ZnMnSnN3 in No. 21, temperature: 300 by Boltzmann equation in PET-OMat, on a structure that the potential relaxed and DFT didn't (remark: without scattering by spins) -> lattice thermal conductivity along b at 300 K by the Boltzmann equation in a learned potential 12.36 W/(m K), lattice thermal conductivity along c at 300 K by the Boltzmann equation in a learned potential 15.69 W/(m K)